Computed values

[SevenNet-l3i5 (machine-learned potential)] RuCoNiAl3 (P3m1): conventional cell volume = 74.19 Å³, number of atoms in the cell = 6
[GGA-PBEsol] Y4Te3 (R-3m): volume of the conventional unit cell (hexagonal axes) = 616.1 Å³, number of formula units Z = 3
[GGA-PBEsol] Co3PtGeSi3 (R3): unit cell volume (hexagonal axes, 24 atoms) = 283.0 Å³
[GGA-PBEsol] MgAgSn (F-43m): conventional cell volume (Z = 4) = 268.0 Å³
[vdW-DF3-opt1] VW2 (I4/mmm): conventional cell volume (Z = 2) = 88.62 Å³
[GGA-PBEsol] AuAlSTe (I212121): unit cell volume (Z = 4) = 394.9 Å³
[r2SCAN meta-GGA] Nb8C (P21/m): unit cell volume (Z = 4) = 600.8 Å³
[MACE-MPA-0 (machine-learned potential)] KLi2AuO2 (P1): unit cell volume = 192.3 Å³, number of formula units Z = 2